{"formula": "BaHg2Bi", "sg": "Fm-3m", "xc": "r2SCAN+rVV10", "solar absorptance of a flat surface [%]": 41, "plasmonic figure of merit −ε′/ε″ at 555 nm": 0.09, "optical reflectance for 555 nm light [%]": 55, "luminous transmittance in daylight (10 nm film) [%]": 21, "variation of reflectance R with polarisation at 555 nm [points]": 0, "ratio of the two largest principal plasma energies (smaller/larger)": 1}
{"formula": "TlIrO3", "sg": "R-3", "xc": "r2SCAN", "solar absorptance of a flat surface [%]": 64, "plasmonic figure of merit −ε′/ε″ at 633 nm": 0.00, "optical reflectance for 633 nm light [%]": 25, "luminous transmittance in daylight (10 nm film) [%]": 71}
{"formula": "MgAlGe", "sg": "P4/nmm", "xc": "r2SCAN", "solar absorptance of a flat surface [%]": 33, "plasmonic figure of merit −ε′/ε″ at 250 nm": 1.92, "optical reflectance for 250 nm light [%]": 77, "luminous transmittance in daylight (10 nm film) [%]": 29, "variation of reflectance R with polarisation at 250 nm [points]": 2}
{"formula": "TlNbTe2", "sg": "R3m", "xc": "r2SCAN", "solar absorptance of a flat surface [%]": 57, "plasmonic figure of merit −ε′/ε″ at 633 nm": 0.00, "optical reflectance for 633 nm light [%]": 36, "luminous transmittance in daylight (10 nm film) [%]": 29}
{"formula": "CrB-type NbB", "xc": "r2SCAN", "solar absorptance of a flat surface [%]": 43, "plasmonic figure of merit −ε′/ε″ at 633 nm": 0.02, "optical reflectance for 633 nm light [%]": 56}
{"formula": "Sr2GaSiC6", "sg": "P-6m2", "xc": "r2SCAN", "solar absorptance of a flat surface [%]": 50, "plasmonic figure of merit −ε′/ε″ at 633 nm": 0.10, "optical reflectance for 633 nm light [%]": 36, "luminous transmittance in daylight (10 nm film) [%]": 54, "variation of reflectance R with polarisation at 633 nm [points]": 21}
{"formula": "Mg2PdIn2", "sg": "P4/mmm", "xc": "r2SCAN+rVV10", "solar absorptance of a flat surface [%]": 16, "plasmonic figure of merit −ε′/ε″ at 633 nm": 1.90, "optical reflectance for 633 nm light [%]": 85, "luminous transmittance in daylight (10 nm film) [%]": 20, "variation of reflectance R with polarisation at 633 nm [points]": 2, "ratio of the two largest principal plasma energies (smaller/larger)": 1}
{"formula": "BaCuGa3", "sg": "I4mm", "xc": "r2SCAN+rVV10", "solar absorptance of a flat surface [%]": 37, "plasmonic figure of merit −ε′/ε″ at 532 nm": 0.30, "optical reflectance for 532 nm light [%]": 54, "luminous transmittance in daylight (10 nm film) [%]": 31, "variation of reflectance R with polarisation at 532 nm [points]": 23}
{"formula": "BaMgIn3", "sg": "I-4m2", "xc": "r2SCAN+rVV10", "solar absorptance of a flat surface [%]": 43, "plasmonic figure of merit −ε′/ε″ at 633 nm": 0.00, "optical reflectance for 633 nm light [%]": 57, "luminous transmittance in daylight (10 nm film) [%]": 20, "variation of reflectance R with polarisation at 633 nm [points]": 6}
{"formula": "Lu3BeB5", "sg": "P-62m", "xc": "r2SCAN", "solar absorptance of a flat surface [%]": 47, "plasmonic figure of merit −ε′/ε″ at 633 nm": 0.16, "optical reflectance for 633 nm light [%]": 48}
{"formula": "CaPdAl", "sg": "Pbcm", "xc": "r2SCAN", "solar absorptance of a flat surface [%]": 38, "plasmonic figure of merit −ε′/ε″ at 250 nm": 0.17, "optical reflectance for 250 nm light [%]": 37, "luminous transmittance in daylight (10 nm film) [%]": 32, "variation of reflectance R with polarisation at 250 nm [points]": 4}
{"formula": "MgPd2Sb", "sg": "Fm-3m", "xc": "r2SCAN", "solar absorptance of a flat surface [%]": 43, "plasmonic figure of merit −ε′/ε″ at 633 nm": 0.00, "optical reflectance for 633 nm light [%]": 39, "luminous transmittance in daylight (10 nm film) [%]": 27, "variation of reflectance R with polarisation at 633 nm [points]": 0}